Computed values

## tetragonal BaCa4Cd (space group P4/mmm)
HSEsol results
bulk modulus K: 18 GPa

## orthorhombic Ba3MgSn2 (space group Ibam)
r2SCAN results
electron effective mass along the a axis: 0.26 m₀
effective mass of electrons along the crystallographic c axis: 0.27 m₀
electron effective mass along [010]: 1.3 m₀

## MgGeAs2 (space group I-42d)
r2SCAN results
orientationally averaged static dielectric constant ε(0): 12.1
average polar optical phonon (POP) energy: 37 meV
mean phonon frequency: 24 meV

## monoclinic AgMnF4 (space group P21/c)
HSE06 results
largest sphere-integrated Mn moment magnitude: 3.30 Bohr magnetons

## rhombohedral NbS2H (space group R3m)
LDA results
mh* (harmonic average over directions): 1.018 m₀
VRH shear modulus G: 43.49 GPa
modulus of elasticity (Hill average): 106.4 GPa
elastic stiffness coefficient c11: 252.4 GPa
elastic stiffness coefficient c12: 78.82 GPa

## MgPdO3 (space group R3c), (10-14) surface, ending in O over Mg, from the bulk band edges
r2SCAN results
surface ionization potential (IP): 5.95 eV

## rhombohedral Y4Rh2Pd (space group R-3m)
r2SCAN results
elastic modulus c11: 131 GPa
elastic modulus c12: 63.9 GPa
elastic modulus c13: 72.8 GPa
elastic modulus c33: 113 GPa
elastic modulus c44: 48.1 GPa
elastic modulus c14: 18.1 GPa

## sulvanite-type Cu3VSe4, vacant vanadium site
r2SCAN with HSE06 band edges results
remark: further charges may be stable
lattice reorganization energy λ (e⁻ capture, initial q = 0): 0.03 eV
PL FWHM (300 K, electron capture, initial charge 0): 0.10 eV

## ZrNbB4 (space group P6/mmm)
r2SCAN results
remark: metallic, and in good metals electrons carry most of the heat
electronic thermal conductivity from the Wiedemann–Franz law at 300 K: 110 W/(m·K)
K/G: 1.18
longitudinal speed of sound: 9.41 km/s
shear wave velocity: 5.94 km/s
average sound speed v_avg: 6.53 km/s
θ_Debye: 911 K
minimal lattice thermal conductivity (k_min): 2.6 W/(m·K)

## MgVAlO4 (space group I41/amd), random alloy
r2SCAN+U results
alloy formation energy relative to the end members: 13.8 meV per atom
regular solution parameter Ω: 0.193 eV per shared site
net spin magnetic moment per atom: 0.00 μ_B/atom
ρ_calc: 3.91 g/cm3
excess volume relative to Vegard's law: 0.4 %

## TiAl(110)/SrMg2Sb2(0001) junction
r2SCAN+rVV10 results
remark: this method failed a lab check: work of separation
work of separation (WoS): 1.36 J/m²

## MgO(100)/Li2CeN2(0001) heterostructure
r2SCAN+rVV10 with HSE06 band edges results
valence band offset (MgO relative to Li2CeN2): -2.19 eV
conduction band offset (MgO relative to Li2CeN2): 1.83 eV

## calcite-type VBO3 (01-18) surface, outermost layer O, subsurface VBO, from the bulk band edges
r2SCAN+U results
surface ionization potential (IP): 5.63 eV

## tetragonal Zr3MnPd12 (space group P4/mmm)
r2SCAN results
volume dependence of the magnetic moment, ∂ln m/∂ln V: 0.18
bulk modulus B: 176 GPa

## orthorhombic WRhIr2 (space group Ama2)
r2SCAN results
elastic modulus c44: 206 GPa
elastic modulus c55: 160 GPa
elastic modulus c66: 168 GPa

## monoclinic Sr2ZnAsN (space group P21/m), at 300 K
r2SCAN results
phononic part of the thermal conductivity for heat flow along the crystallographic a axis: 3.3 W/(m·K)
lattice thermal conductivity κl in the b direction: 5.2 W/(m·K)
lattice thermal conductivity κl in the c direction: 2.6 W/(m·K)

## monoclinic ScTaPt4 (space group C2/m)
r2SCAN results
plasma frequency: 4.74 eV
rms electron group velocity at EF: 5.10 ×10⁵ m/s
figure of merit ρ0λ: 12.2 ×10⁻¹⁶ Ω m²
plasma frequency along the direction where it is lowest: 3.28 eV
maximum plasma energy ħω_p: 6.31 eV
figure of merit ρλ along the optimal transport axis: 7.48 ×10⁻¹⁶ Ω m²

## rhombohedral ScPo (space group R-3m)
G0W0@r2SCAN results
τe at 2 eV (G₀W₀): 1.2 fs
G0W0 electron inelastic scattering length at 2 eV: 0.3 nm
G0W0 electron inelastic scattering length at 5 eV: 0.5 nm
τh at 2 eV (G₀W₀): 10.5 fs
G0W0 hole inelastic mean free path at 2 eV: 5.3 nm

## LaNbGa (space group P4/nmm)
r2SCAN results
ε1 at 633 nm: 4.5
imaginary part of the relative permittivity at 633 nm: 20

## cubic Fe15Si (space group Pm-3m), neutral antisite silicon on the iron sublattice (site 1 of 4), 32-atom cell
LDA results
near-Fermi-level density of states (DOS, window half-width ≈ 0.4 eV): 1.075 states/eV per atom
spin polarization near the Fermi level: 9.44 %
cell spin magnetic moment: 58.66 Bohr magnetons
largest atomic spin magnetic moment: 2.294 Bohr magnetons

## 3C-SiC/amorphous Dy2Si2O7 interface
r2SCAN results
remark: a learned potential made the glass; this method failed its lab check
density of the dielectric: 5.435 g/cm3
ion-clamped dielectric constant of the insulator: 2.987

## triclinic GeVO(PO4) (space group P-1)
r2SCAN+U results
bulk modulus K: 42 GPa

## orthorhombic Fe5Ni6Zn (space group Immm)
r2SCAN results
mean Bader atomic volume of iron: 10.7 Å^3
mean Bader atomic volume of nickel: 11.8 Å^3
mean Bader atomic volume of zinc: 11.0 Å^3

## K(110) on Ti-terminated Ti3SiC2(0001)
r2SCAN+rVV10 results
interfacial cleavage energy: 1.10 J/m²
work of adhesion (limited to the metal's work of cohesion): 0.265 J/m²
wetting angle: 0 °
metal–substrate distance: 3.35 angstrom